First-principles data

Compound	Space group	Method	Result
triclinic C10H11NO2	P-1	r2SCAN with spin–orbit coupling	energy separation of the spin-split valence bands 0.00 meV; spin-splitting coefficient α_VB 0.00 eV Å; conduction-electron spin splitting 0.00 meV; spin-splitting coefficient α_CB 0.00 eV Å
triclinic C15H11NO	P-1	r2SCAN+rVV10 shifted to the HSE06 gap	refractive index n (λ → ∞) 1.93; high-frequency relative permittivity 3.72; index of refraction n for 589 nm light 2.04; static electronic birefringence 0.610; double refraction for 589 nm light 0.759; Abbe value 10
monoclinic BeSn(PO4)2	C2	r2SCAN meta-GGA	clamped-ion permittivity ε_∞ computed with the r2SCAN functional 2.95
orthorhombic NbPS	Immm	r2SCAN+rVV10	ΔH_f -1.00 eV per atom